Compound & Space group & System & Theory & Remark & Result \\
\hline
CoIr2 & Immm & - & DFT (r2SCAN) & - & interband ε2 (3 eV) 19; interband ε2 (5 eV) 7.5 \\
titanium trisulphide (TiS$_3$) & P2$_1$/m & - & HSE06 + SOC & - & undoped conductivity over relaxation time (best conducting, 600 K) 0.00031 ×10¹⁸ per Ω m s; undoped conductivity over relaxation time (best conducting, 900 K) 0.020 ×10¹⁸ per Ω m s; undoped conductivity over relaxation time (second, 600 K) 0.00027 ×10¹⁸ per Ω m s; undoped conductivity over relaxation time (second, 900 K) 0.014 ×10¹⁸ per Ω m s; undoped conductivity over relaxation time (third, 600 K) 2.2e-05 ×10¹⁸ per Ω m s; undoped conductivity over relaxation time (third, 900 K) 0.0011 ×10¹⁸ per Ω m s \\
Zr$_2$Co$_2$Ag & P4/mbm & - & DFT (r2SCAN) & - & plasma frequency 2.88 eV; rms Fermi velocity 2.77 ×10⁵ m/s; resistivity times mean free path 17.8 ×10⁻¹⁶ Ω m²; lowest plasma frequency 2.70 eV; highest plasma frequency 2.96 eV; resistivity times mean free path along best axis 17.0 ×10⁻¹⁶ Ω m² \\
SnGeN2 & I-42d & on the lattice of ZnGeN2 & DFT (PBEsol) & - & lowest optical phonon at the zone centre (negative if imaginary) -277.3 cm⁻¹ \\
amorphous Si88La7Zr5 oxide & - & - & r2SCAN+rVV10 & a learned potential made the glass & density 2.667 g/cm³; Young's modulus 65.995 GPa; mean coordination of the cations 4.187; mean bond length 1.732 Å; formation energy -3.040 eV/atom \\
Y$_2$Co & C2/m & - & DFT (r2SCAN) & - & states at the Fermi level 0.72 per eV per atom \\
CaCoN & P4/mmm & - & DFT (r2SCAN) & - & elastic constant (C11) 154 GPa; elastic constant (C12) 56.3 GPa; elastic constant (C13) 26.0 GPa; elastic constant (C33) 500 GPa; elastic constant (C44) 32.4 GPa; elastic constant (C66) 70.0 GPa \\
Rb$_3$Pb$_2$PuS$_6$ & C2/m & - & r2SCAN+rVV10 shifted to the HSE06 gap & - & calculated onset above band gap 0.20 eV; onset of direct absorption at 10 per μm 1.59 eV; direct absorption at 589 nm 10 per μm; efficiency of an ideal solar cell 0.5 μm thick by direct absorption 15.9 % \\
CaPd$_4$As$_2$ & P4$_2$/mnm & (201) surface & DFT (r2SCAN) & - & surface energy 1.1 J/m2 \\
MgMo$_2$O$_5$ & Cmcm & - & r2SCAN+U & - & elastic constant (C11) 327 GPa; elastic constant (C12) 153 GPa; elastic constant (C13) 99.9 GPa; elastic constant (C22) 271 GPa; elastic constant (C23) 102 GPa; elastic constant (C33) 230 GPa \\
Mg4P6N12Te & I-43m & at 300 K & DFT (r2SCAN) & - & median speed (heat carriers) 4.0 km/s \\
Ba3Fe2RhO9 & P63mc & at 300 K & r2SCAN+U & - & median free path (heat carriers) 29 nm; median speed (heat carriers) 2.7 km/s; median lifetime (heat carriers) 8.4 ps \\